Calculated properties

O6 Sc1 Sr2 Zr1 in C2/m, #12 by DFT-r2SCAN => resistivity × MFP, worst axis 34.4 ×10⁻¹⁶ Ω m², transport spin polarization -100 %
Fe2Ni6Au in C2/m by DFT-r2SCAN => resistivity × MFP, worst axis 11.0 ×10⁻¹⁶ Ω m², transport spin polarization 79 %
Y1 Zn1 Zr2 in Immm, #71 by DFT-r2SCAN => resistivity × MFP, worst axis 25.7 ×10⁻¹⁶ Ω m²
Ni6ZnP in R-3m by DFT-r2SCAN => resistivity × MFP, worst axis 10.5 ×10⁻¹⁶ Ω m²
Mg2Ga in Pnma by DFT-r2SCAN => resistivity × MFP, worst axis 28.5 ×10⁻¹⁶ Ω m²
Ir1 Sc3 Si3 in C2/m, #12 by DFT-r2SCAN => resistivity × MFP, worst axis 31.1 ×10⁻¹⁶ Ω m²
Ca3 Rh1 in Cmcm, #63 by r2SCAN+rVV10 => resistivity × MFP, worst axis 23.4 ×10⁻¹⁶ Ω m²
Li4 S8 Sc3 U1 in R-3m, #166 by DFT-r2SCAN => resistivity × MFP, worst axis 302 ×10⁻¹⁶ Ω m², transport spin polarization 93 %
Ca1 Ga1 In2 Pd4 in R-3m, #166 by DFT-r2SCAN => resistivity × MFP, worst axis 20.3 ×10⁻¹⁶ Ω m²
Pd3Ag in Imm2 by DFT-r2SCAN => resistivity × MFP, worst axis 11.4 ×10⁻¹⁶ Ω m², transport spin polarization 10 %
Cu1 Rh4 Ti5 in P4/mmm, #123 by DFT-r2SCAN => resistivity × MFP, worst axis 39.3 ×10⁻¹⁶ Ω m²
Ge2 Li1 Pt2 Y1 in P-3m1, #164 by DFT-r2SCAN => resistivity × MFP, worst axis 15.4 ×10⁻¹⁶ Ω m²
Ag1 Ti2 Zn3 in P4/mmm, #123 by DFT-r2SCAN => resistivity × MFP, worst axis 26.3 ×10⁻¹⁶ Ω m²
Bi9 La2 Sr1 in P4/mmm, #123 by r2SCAN+rVV10 => resistivity × MFP, worst axis 17.7 ×10⁻¹⁶ Ω m²
Hf2FeAl3 in R-3m by DFT-r2SCAN => resistivity × MFP, worst axis 16.4 ×10⁻¹⁶ Ω m², transport spin polarization 4 %
LaPd4Zn2Al in R-3m by DFT-r2SCAN => resistivity × MFP, worst axis 17.6 ×10⁻¹⁶ Ω m²
Rb2TlNpSe4 in P2/m by r2SCAN+rVV10 => resistivity × MFP, worst axis 656 ×10⁻¹⁶ Ω m²
Ba1 Ga4 La1 in Immm, #71 by DFT-r2SCAN => resistivity × MFP, worst axis 52.3 ×10⁻¹⁶ Ω m²
Co1 Si2 Y3 in Pnma, #62 by DFT-r2SCAN => resistivity × MFP, worst axis 112 ×10⁻¹⁶ Ω m², transport spin polarization 44 %
Y2AgGa8 in P4/mmm by DFT-r2SCAN => resistivity × MFP, worst axis 20.3 ×10⁻¹⁶ Ω m²
La8 P3 Sb3 in C2, #5 by r2SCAN+rVV10 => resistivity × MFP, worst axis 51.0 ×10⁻¹⁶ Ω m², transport spin polarization -12 %
C1 Nb4 P2 in P-62m, #189 by DFT-r2SCAN => resistivity × MFP, worst axis 24.9 ×10⁻¹⁶ Ω m²
Sc3GaTe2 in C2/m by DFT-r2SCAN => resistivity × MFP, worst axis 64.4 ×10⁻¹⁶ Ω m²
ZrIrP in Pnma by DFT-r2SCAN => resistivity × MFP, worst axis 108 ×10⁻¹⁶ Ω m²
Cr1 V5 in Cmmm, #65 by DFT-r2SCAN => resistivity × MFP, worst axis 6.54 ×10⁻¹⁶ Ω m², transport spin polarization 21 %
AgIrCl2F4 in C2/m by DFT-r2SCAN => resistivity × MFP, worst axis 128 ×10⁻¹⁶ Ω m², transport spin polarization -95 %
Ag1 Ga1 In2 Sn1 in P4/nmm, #129 by DFT-r2SCAN => resistivity × MFP, worst axis 18.1 ×10⁻¹⁶ Ω m²
Cu3 Ni2 Zn2 in P-1, #2 by DFT-r2SCAN => resistivity × MFP, worst axis 8.47 ×10⁻¹⁶ Ω m²
Al1 Ca1 in I4/mmm, #139 by DFT-r2SCAN => resistivity × MFP, worst axis 26.3 ×10⁻¹⁶ Ω m²
Ba5 P1 in C2/m, #12 by DFT-r2SCAN => resistivity × MFP, worst axis 118 ×10⁻¹⁶ Ω m²
Ag2 Cu2 La1 in I4/mmm, #139 by DFT-r2SCAN => resistivity × MFP, worst axis 16.4 ×10⁻¹⁶ Ω m²
Ge5 Ir3 Nd2 in Ibam, #72 by DFT-r2SCAN => resistivity × MFP, worst axis 34.0 ×10⁻¹⁶ Ω m²